Calculated properties

| compound | space group | theory | cell volume V [Å³] | number of atoms in the cell | volume per atom [Å³] |
|---|---|---|---|---|---|
| LiMoCrAl5 | P4/mmm, tetragonal | r²SCAN | 117.7 | 8 | 14.71 |